Calculated properties

Crystal	Space group	Case	Method	Remark	Result
K2PdAs2Se6	P-3	-	r2SCAN+rVV10	-	number of 4p electrons per arsenic atom in filled states 2.9; number of 4p electrons per selenium atom in filled states 4.5; DOS-weighted average of E − E_VBM over occupied Se 4p states -2.54 eV
Ti2TaAu	Ama2	on the lattice of Ti2VAu	PBEsol	-	electron-phonon coupling constant λ 0.313; electron mean free path at 300 K 5.418 nm
Mn₂SiO₄ olivine	-	for T = 600 K	r2SCAN+U	-	median MFP of heat-carrying phonons 8.8 nm; median group speed of heat-conducting phonon modes 3.2 km s⁻¹; median phonon lifetime (heat-carrying modes) 2.3 ps
IrPtZnGa	F-43m	-	r²SCAN	-	number of 5d electrons per iridium atom in filled states 8.3; centre of gravity of the occupied Ir 5d states with respect to the Fermi energy -3.22 eV; number of 5d electrons per platinum atom in filled states 9.1; centre of gravity of the occupied Pt 5d states with respect to the Fermi energy -4.32 eV; number of 3d electrons per zinc atom in filled states 10; centre of gravity of the occupied Zn 3d states with respect to the Fermi energy -7.96 eV
double perovskite La₂MgPtO₆	-	-	r²SCAN	-	density of states effective mass for electrons 3.7 m₀; effective density of states in the conduction band at 300 K 1.8e+20 per cm³; gap to the next-higher conduction band 0.00 eV; mh* 2.5 m₀; valence band DOS mass 4.1 m₀; NV (300 K) 2.1e+20 per cm³
Rb₂NbF₆	P-3m1	O replacing F, 1 of 18 replaced	PBEsol	doubtful: it relaxed to a cell whose proportions differ from the given one's by over 8%	substitution energy E_sub -0.5 eV
AuNbS₃	Cmcm	-	r²SCAN	-	nearest-neighbour Au–S distance 2.36 Å; nearest-neighbour Nb–S distance 2.52 Å
LaCuSi₃	I4mm	-	r²SCAN	-	mean density of states in a window of roughly ±0.2 eV centred on EF 0.380 states/eV per atom
ScCuHfS₄	Imma	Cl replacing S (next to 1 Cu, 1 Hf and 2 Sc), 1 of 16 replaced	HSE06	doubtful: it includes the strain energy of another functional's geometry	substitution energy E_sub 0.2 eV
Sc₃Zr₂Co₄Pd₆Al₅	I-4m2	double counting: fixed, bands: r2scan, kelvin: 600	r2SCAN+DMFT at 600 K with a fixed double counting, paramagnetic	-	DMFT spectral gap in the paramagnetic state 0.0 eV; max. long-lived local moment mz (DMFT, PM phase) 0.60 Bohr magnetons; largest equal-time local moment along one axis in DMFT 1.46 Bohr magnetons
TlBa2Cr2F11	I4/mmm	(101) surface	r2SCAN+U	-	surface energy 0.3 J/m2
BeSe	P4/nmm	-	r2SCAN+rVV10	-	zz component of the Be electric-field-gradient tensor in its principal axis system 0.00 ×10²¹ V/m²; zz component of the Se electric-field-gradient tensor in its principal axis system -1.95 ×10²¹ V/m²; EFG asymmetry parameter η at the Se site 0.00
Sc₅Ga₂Sb (001) surface	Cmcm	-	r2SCAN+rVV10	-	workfunction 3.0 eV
LaNi2Ga	Pmma	-	r²SCAN	-	number of 5d electrons per lanthanum atom in filled states 2.3; centre of gravity of the occupied La 5d states with respect to the Fermi energy -2.57 eV; number of 4f electrons per lanthanum atom in filled states 0.2; centre of gravity of the occupied La 4f states with respect to the Fermi energy -1.70 eV; number of 3d electrons per nickel atom in filled states 8.8; centre of gravity of the occupied Ni 3d states with respect to the Fermi energy -1.94 eV
CaLaGa₃O₇	Cmm2	-	r²SCAN	-	avg. Bader vol. (Ca) 12.8 Å^3; avg. Bader vol. (La) 18.9 Å^3; avg. Bader vol. (Ga) 8.9 Å^3; avg. Bader vol. (O) 15.4 Å^3
Y₂NiSn₆	Cmmm	-	r²SCAN	-	ε1 at 633 nm -4.2; ε″(633 nm) 24
SrZrTi₂O₇	C2	-	r²SCAN	-	mean atomic volume 15 Å^3/atom
SrAlCmO₄	I4mm	-	r²SCAN	-	ab-plane effective electron mass 0.88 m₀; electron effective mass along c 1.3 m₀
Li6H5F	C2/m	-	r²SCAN	-	energy above the ground-state hull 11 meV/atom; cohesive energy of the solid 2.74 eV/atom; theoretical density 1.13 g/cm3
Rh4Co2In2BC	I4/mmm	-	r²SCAN	-	net spin moment 0.2 Bohr magnetons per atom
half-Heusler ScPtSb	-	self-trapped electron	r²SCAN	no self-trapped carrier was found	self-trapping energy 0.00 eV
Bi₁₄Mo₅O₃₆	C2	-	r²SCAN	signs depend on the cell's orientation	piezoelectric stress coefficient e34 -0.10 C m⁻²; piezoelectric stress coefficient e36 -0.02 C m⁻²
LaFe₂SnO₆	P1	for T = 300 K	r2SCAN+U	-	size of cubic forces relative to harmonic forces in per cent for classical thermal motion 16; four-phonon share of heat-carrying phonon scattering in per cent 6; percentage of lattice thermal conductivity from wave-like tunnelling 8
amorphous HfO₂	-	Be replacing Hf	HSE06	this method missed its lab check; a learned potential made the glass	std. dev. over sites, vertical level vs. VBM, -1 → -2 0.38 eV